{"compound": "cubic Ge12 Pd4 Y1", "space_group": "No. 204", "method": "r2SCAN", "field gradient Vzz (Y) [×10²¹ V/m²]": 0.00, "field gradient Vzz (Pd) [×10²¹ V/m²]": 2.42, "field gradient's asymmetry (Pd)": 0.00, "quadrupole coupling size (Pd) [MHz]": 38.6, "highest NQR line (Pd) [MHz]": 11.6, "field gradient Vzz (Ge) [×10²¹ V/m²]": 4.48}
{"compound": "Tl3Y2AcTe6", "space_group": "C2/m", "method": "r²SCAN+rVV10", "field gradient Vzz (Y) [×10²¹ V/m²]": 0.49, "field gradient's asymmetry (Y)": 0.87, "field gradient Vzz (Ac) [×10²¹ V/m²]": 5.21, "field gradient's asymmetry (Ac)": 0.53}
{"compound": "hexagonal Os3 W1", "space_group": "No. 194", "method": "r2SCAN", "field gradient Vzz (W) [×10²¹ V/m²]": -11.1, "field gradient's asymmetry (W)": 0.00}
{"compound": "monoclinic Bi2 Mn1 Se6 Tl3", "space_group": "No. 12", "method": "r²SCAN+rVV10", "field gradient Vzz (Bi) [×10²¹ V/m²]": 0.51, "field gradient's asymmetry (Bi)": 0.07, "quadrupole coupling size (Bi) [MHz]": 5.24, "highest NQR line (Bi) [MHz]": 0.873, "field gradient Vzz (Mn) [×10²¹ V/m²]": 0.58, "field gradient's asymmetry (Mn)": 0.07}